Calculated properties

K₃TaNb₂(BO₃)₆ (#2); HSE06, on the structure from r2SCAN, of the electrons alone, at long wavelengths; HSE06 birefringence 0.266; n_HSE06 1.775